silver tantalate (space group No. 167), H in an interstitial position / DD-RSH-CAM / E(+1/-1) - E_VBM 4.06 eV / E_CBM - E(+1/-1) 0.19 eV
amorphous Si3N4, S on Si's site, mean over sites / HSE06 (remark: this method failed its lab check in oxides; a learned potential made the glass) / E(+2/0) - E_VBM 0.77 eV / E_CBM - E(+2/0) 3.44 eV
2H-copper indium oxide (space group No. 194), In vacancy / r2SCAN with HSE06 band edges (remark: further charges may be stable) / E(-2/-3) - E_VBM 1.51 eV / E_CBM - E(-2/-3) 0.17 eV
Ca2Bi2Se5 (space group No. 164), native Bi interstitial / HSE06 (remark: further charges may be stable) / E(+3/+2) - E_VBM 1.39 eV / E_CBM - E(+3/+2) 0.05 eV / E(+2/+1) - E_VBM 1.42 eV / E_CBM - E(+2/+1) 0.02 eV / E(+1/0) - E_VBM 1.44 eV / E_CBM - E(+1/0) 0.00 eV
Cu2ZnSiTeS3 (space group No. 8), substitutional Li on the Zn site / r2SCAN with HSE06 band edges / E(0/-1) - E_VBM 0.11 eV / E_CBM - E(0/-1) 1.74 eV
B-tantalum pentoxide (space group No. 15), substitutional Pt on the Ta site / DD-RSH-CAM (remark: further charges may be stable) / E(+2/+1) - E_VBM 1.54 eV / E_CBM - E(+2/+1) 4.17 eV / E(+1/0) - E_VBM 1.76 eV / E_CBM - E(+1/0) 3.95 eV / E(0/-1) - E_VBM 2.32 eV / E_CBM - E(0/-1) 3.39 eV
4H-ZnS (space group P63mc), Fe on Zn's site, site 2a at 0 0 0 / HSE06 / E(+1/0) - E_VBM 0.62 eV / E_CBM - E(+1/0) 2.79 eV / E(0/-1) - E_VBM 3.24 eV / E_CBM - E(0/-1) 0.16 eV [expt.: ZnS (phase not stated): defect level above the valence band 1.75 eV (for Fe, single donor (0/+))]
antiperovskite Mg3BiN, substitutional Co on the Mg site / HSE06 / E(0/-1) - E_VBM 0.90 eV / E_CBM - E(0/-1) 0.36 eV
MgCd4Te5 (space group No. 119), substitutional N on the Te site, site 4f at 0 0.5 0.05 / r2SCAN+rVV10 with HSE06 band edges / E(0/-1) - E_VBM 0.07 eV / E_CBM - E(0/-1) 1.79 eV
ZnGa4As4S (space group No. 160), H in an interstitial position / HSE06 / E(+1/-1) - E_VBM 0.84 eV / E_CBM - E(+1/-1) 0.58 eV
SrCuSb (space group P63/mmc), Sr on Cu's site / r2SCAN+rVV10 with HSE06 band edges / E(+1/0) - E_VBM 0.37 eV / E_CBM - E(+1/0) 0.03 eV
α-hafnium molybdate, substitutional F on the O site, site 12i at 0.05 0.36 0.8 / r2SCAN+rVV10 with HSE06 band edges (remark: further charges may be stable) / E(+1/0) - E_VBM 3.76 eV / E_CBM - E(+1/0) 0.91 eV
MgCdTe2 (space group No. 156), H in an interstitial position / r2SCAN+rVV10 with HSE06 band edges / E(+1/-1) - E_VBM 1.12 eV / E_CBM - E(+1/-1) 1.11 eV
MgHgZn2S4 (space group No. 121), Zn vacancy / HSE06 (remark: further charges may be stable) / E(+4/+2) - E_VBM 0.04 eV / E_CBM - E(+4/+2) 2.64 eV / E(+2/0) - E_VBM 0.78 eV / E_CBM - E(+2/0) 1.90 eV / E(0/-2) - E_VBM 1.17 eV / E_CBM - E(0/-2) 1.50 eV
Ba2GeP2 (space group P21/c), C on P's site, site 4e at 0.24 0.6 0.66 / r2SCAN+rVV10 with HSE06 band edges / E(+1/0) - E_VBM 0.24 eV / E_CBM - E(+1/0) 0.70 eV / E(0/-1) - E_VBM 0.48 eV / E_CBM - E(0/-1) 0.46 eV
laurionite-type barium hydroxide iodide, I vacancy / r2SCAN+rVV10 with HSE06 band edges / E(+1/0) - E_VBM 3.84 eV / E_CBM - E(+1/0) 1.43 eV / E(0/-1) - E_VBM 4.80 eV / E_CBM - E(0/-1) 0.47 eV
Zn3GaAlSe6 (space group R3), Zn vacancy / DD-RSH-CAM / E(-1/-2) - E_VBM 1.86 eV / E_CBM - E(-1/-2) 1.26 eV
KIO4 (space group I41/a), F on O's site / HSE06 / E(+1/0) - E_VBM 2.48 eV / E_CBM - E(+1/0) 1.96 eV / E(0/-1) - E_VBM 2.62 eV / E_CBM - E(0/-1) 1.82 eV
InGa3N4 (space group Cm), Ga vacancy, site 2a at 0.75 0 0.09 / r2SCAN with HSE06 band edges (remark: further charges may be stable) / E(+3/+2) - E_VBM 0.24 eV / E_CBM - E(+3/+2) 1.94 eV / E(+2/+1) - E_VBM 0.61 eV / E_CBM - E(+2/+1) 1.57 eV / E(+1/-1) - E_VBM 1.15 eV / E_CBM - E(+1/-1) 1.03 eV
MgO (space group Fm-3m), vacancy of Mg next to a vacancy of Mg / HSE06 (remark: the host may rearrange around v_Mg–v_Mg(+1); a lower state of v_Mg–v_Mg(+1) may be missing; v_Mg–v_Mg(0) can rearrange into a lower defect; the host may rearrange around v_Mg–v_Mg(0)) / E(+1/0) - E_VBM 0.40 eV / E_CBM - E(+1/0) 6.14 eV
monoclinic zirconia, pair made of the O vacancy and substitutional Mg on the Zr site / HSE06 / E(0/-1) - E_VBM 4.33 eV / E_CBM - E(0/-1) 0.88 eV / E(-1/-2) - E_VBM 4.87 eV / E_CBM - E(-1/-2) 0.33 eV
rh-indium oxide, O vacancy / HSE06 (remark: further charges may be stable) / E(+2/+1) - E_VBM 2.54 eV / E_CBM - E(+2/+1) 0.20 eV / E(+1/0) - E_VBM 2.58 eV / E_CBM - E(+1/0) 0.16 eV
Sc2TeSe2 (space group Immm), Te vacancy / r2SCAN+rVV10 with HSE06 band edges (remark: further charges may be stable) / E(+2/+1) - E_VBM 1.27 eV / E_CBM - E(+2/+1) 0.07 eV / E(+1/0) - E_VBM 1.32 eV / E_CBM - E(+1/0) 0.02 eV
wolframite-type ScTaO4 (space group P2/c), Cl on O's site, site 4g at 0.24 0.12 0.59 / r2SCAN with HSE06 band edges (remark: further charges may be stable) / E(+1/0) - E_VBM 4.63 eV / E_CBM - E(+1/0) 1.18 eV
3R β-copper(I) thiocyanate (space group No. 160), substitutional As on the S site / HSE06 (remark: further charges may be stable) / E(0/-1) - E_VBM 1.15 eV / E_CBM - E(0/-1) 2.27 eV
AgPS (space group No. 62), substitutional F on the S site / HSE06 (remark: further charges may be stable) / E(+1/-1) - E_VBM 0.65 eV / E_CBM - E(+1/-1) 0.24 eV
BaP10 (space group No. 36), substitutional O on the P site, site 4a at 0 0.19 0.58 / r2SCAN with HSE06 band edges / E(+1/-1) - E_VBM 1.06 eV / E_CBM - E(+1/-1) 0.88 eV
Cd2GeSiP4 (space group No. 82), substitutional Cr on the Ge site / HSE06 / E(0/-1) - E_VBM 0.94 eV / E_CBM - E(0/-1) 1.14 eV / E(-1/-2) - E_VBM 1.63 eV / E_CBM - E(-1/-2) 0.45 eV
rutile SnO2 (space group P42/mnm), Ta on Sn's site next to a vacancy of O / PBE0 / E(+3/+1) - E_VBM 2.65 eV
Sr3GeO (space group No. 62), Ge vacancy / HSE06 (remark: further charges may be stable) / E(+2/+1) - E_VBM 0.71 eV / E_CBM - E(+2/+1) 0.02 eV / E(+1/0) - E_VBM 0.73 eV / E_CBM - E(+1/0) 0.00 eV
BeZnSi2P4 (space group No. 82), Zn vacancy / DD-RSH-CAM / E(+2/-1) - E_VBM 0.48 eV / E_CBM - E(+2/-1) 1.53 eV / E(-1/-2) - E_VBM 1.03 eV / E_CBM - E(-1/-2) 0.98 eV
scandium oxychloride (space group No. 59), O vacancy / DD-RSH-CAM / E(+2/+1) - E_VBM 3.73 eV / E_CBM - E(+2/+1) 4.11 eV / E(+1/0) - E_VBM 4.86 eV / E_CBM - E(+1/0) 2.98 eV / E(0/-1) - E_VBM 6.96 eV / E_CBM - E(0/-1) 0.89 eV